Simulation summary

[DFT-r2SCAN] NdAlGe in I41md (remark: without scattering by electrons; metallic, and in good metals electrons carry most of the heat; the lattice part leaves out scattering by electrons, so may be too high): lattice thermal conductivity along a at 300 K by the Boltzmann equation in r2SCAN = 7.32 W/(m K), lattice thermal conductivity along b at 300 K by the Boltzmann equation in r2SCAN = 7.32 W/(m K), lattice thermal conductivity along c at 300 K by the Boltzmann equation in r2SCAN = 6.65 W/(m K), mean lattice thermal conductivity with one isotope of each element at 300 K by the Boltzmann equation in r2SCAN = 7.51 W/(m K), lattice thermal conductivity in its best direction at 300 K by the Boltzmann equation in r2SCAN = 7.32 W/(m K)
[DFT-r2SCAN] FeSi-type ruthenium monosilicide in P2_13, no. 198: lattice thermal conductivity along a at 300 K by the Boltzmann equation in r2SCAN = 16.02 W/(m K), lattice thermal conductivity along b at 300 K by the Boltzmann equation in r2SCAN = 16.02 W/(m K), lattice thermal conductivity along c at 300 K by the Boltzmann equation in r2SCAN = 16.02 W/(m K), free path beyond which half of the heat is carried at 300 K by the Boltzmann equation in r2SCAN = 72.5 nm, mean lattice thermal conductivity with one isotope of each element at 300 K by the Boltzmann equation in r2SCAN = 16.69 W/(m K), share of the heat-carrying phonons' scattering that is by four-phonon collisions at 300 K by the Boltzmann equation in r2SCAN = 3.6 %
[DFT-r2SCAN] BiScO3 in C2/c: lattice thermal conductivity along a at 300 K by the Boltzmann equation in r2SCAN = 2.83 W/(m K), lattice thermal conductivity along b at 300 K by the Boltzmann equation in r2SCAN = 2.26 W/(m K), lattice thermal conductivity along c at 300 K by the Boltzmann equation in r2SCAN = 2.37 W/(m K), free path beyond which half of the heat is carried at 300 K by the Boltzmann equation in r2SCAN = 11.8 nm, mean lattice thermal conductivity with one isotope of each element at 300 K by the Boltzmann equation in r2SCAN = 2.53 W/(m K), share of the heat-carrying phonons' scattering that is by four-phonon collisions at 300 K by the Boltzmann equation in r2SCAN = 15.1 %
[DFT-r2SCAN] CaFeO2 in P-421m (remark: without scattering by spins): lattice thermal conductivity along a at 300 K by the Boltzmann equation in r2SCAN = 8.03 W/(m K), lattice thermal conductivity along b at 300 K by the Boltzmann equation in r2SCAN = 8.03 W/(m K), lattice thermal conductivity along c at 300 K by the Boltzmann equation in r2SCAN = 4.88 W/(m K), mean lattice thermal conductivity with one isotope of each element at 300 K by the Boltzmann equation in r2SCAN = 7.01 W/(m K), lattice thermal conductivity in its best direction at 300 K by the Boltzmann equation in r2SCAN = 8.03 W/(m K)
[DFT-r2SCAN] AgCoF6 in P-1, no. 2 (remark: without scattering by spins): lattice thermal conductivity along a at 300 K by the Boltzmann equation in r2SCAN = 4.02 W/(m K), lattice thermal conductivity along b at 300 K by the Boltzmann equation in r2SCAN = 2.67 W/(m K), lattice thermal conductivity along c at 300 K by the Boltzmann equation in r2SCAN = 5.64 W/(m K), mean lattice thermal conductivity with one isotope of each element at 300 K by the Boltzmann equation in r2SCAN = 3.73 W/(m K), lattice thermal conductivity in its best direction at 300 K by the Boltzmann equation in r2SCAN = 5.68 W/(m K)
[DFT-r2SCAN] RaTa2O6 in Cmcm: lattice thermal conductivity along a at 300 K by the Boltzmann equation in r2SCAN = 4.78 W/(m K), lattice thermal conductivity along b at 300 K by the Boltzmann equation in r2SCAN = 1.21 W/(m K), lattice thermal conductivity along c at 300 K by the Boltzmann equation in r2SCAN = 1.24 W/(m K), free path beyond which half of the heat is carried at 300 K by the Boltzmann equation in r2SCAN = 3.2 nm, mean lattice thermal conductivity with one isotope of each element at 300 K by the Boltzmann equation in r2SCAN = 2.41 W/(m K), share of the heat-carrying phonons' scattering that is by four-phonon collisions at 300 K by the Boltzmann equation in r2SCAN = 9.1 %
[DFT-r2SCAN] K3Y(BO3)2 in Pnnm, no. 58: lattice thermal conductivity along a at 300 K by the Boltzmann equation in r2SCAN = 0.81 W/(m K), lattice thermal conductivity along b at 300 K by the Boltzmann equation in r2SCAN = 1.09 W/(m K), lattice thermal conductivity along c at 300 K by the Boltzmann equation in r2SCAN = 1.19 W/(m K), free path beyond which half of the heat is carried at 300 K by the Boltzmann equation in r2SCAN = 1.3 nm, mean lattice thermal conductivity with one isotope of each element at 300 K by the Boltzmann equation in r2SCAN = 1.04 W/(m K), share of the heat-carrying phonons' scattering that is by four-phonon collisions at 300 K by the Boltzmann equation in r2SCAN = 35.5 %
[DFT-r2SCAN] Mg4SiS6 in Cc: lattice thermal conductivity along a at 300 K by the Boltzmann equation in r2SCAN = 1.39 W/(m K), lattice thermal conductivity along b at 300 K by the Boltzmann equation in r2SCAN = 1.20 W/(m K), lattice thermal conductivity along c at 300 K by the Boltzmann equation in r2SCAN = 1.27 W/(m K), free path beyond which half of the heat is carried at 300 K by the Boltzmann equation in r2SCAN = 10.0 nm, mean lattice thermal conductivity with one isotope of each element at 300 K by the Boltzmann equation in r2SCAN = 1.29 W/(m K), share of the heat-carrying phonons' scattering that is by four-phonon collisions at 300 K by the Boltzmann equation in r2SCAN = 30.4 %
[DFT-r2SCAN] Cu2SiS3 in Cmc2_1, no. 36: lattice thermal conductivity along a at 300 K by the Boltzmann equation in r2SCAN = 5.67 W/(m K), lattice thermal conductivity along b at 300 K by the Boltzmann equation in r2SCAN = 5.39 W/(m K), lattice thermal conductivity along c at 300 K by the Boltzmann equation in r2SCAN = 5.88 W/(m K), free path beyond which half of the heat is carried at 300 K by the Boltzmann equation in r2SCAN = 185.4 nm, mean lattice thermal conductivity with one isotope of each element at 300 K by the Boltzmann equation in r2SCAN = 5.67 W/(m K), share of the heat-carrying phonons' scattering that is by four-phonon collisions at 300 K by the Boltzmann equation in r2SCAN = 13.8 % [experimental value: thermal conductivity 2.3 W/(m K) (high-temperature form, 300 K)]